Calculated properties

CuCaSb (P6_3/mmc), tellurium replacing antimony by HSE06 -> (0/+1) CTL above the VBM 0.28 eV, (0/+1) CTL below the CBM 0.01 eV
InAu8Pd2 (C2/m) by r2SCAN -> interband ε2 averaged over 800–2500 nm 16
TaRu3 (P63/mmc) by r2SCAN -> atomic volume 14.5 Å³ per atom
ZnIn3PTe4 (P1) by PET-OMat-S+D3(BJ) (machine-learned potential) -> lowest zone-centre optic mode frequency (negative when imaginary) 52.79 cm⁻¹
BiBa4P (P4/mmm) by r2SCAN+rVV10 -> density of states at the Fermi energy including spin-orbit interaction 0.49 per eV per atom
Ru2CrV5 (I4/mmm) by r2SCAN -> magnetisation μ0M 0.074 T, Fermi-level spin polarization -36 %
Pd4LaBaGe2Si2 (P4/mmm), (001) surface plane by r2SCAN -> electron work function 1.55 eV
NaCaB5O6(OH)6·5H2O (P-1) by AM05, Reuss's bound, as under hydrostatic pressure -> bulk modulus K 35 GPa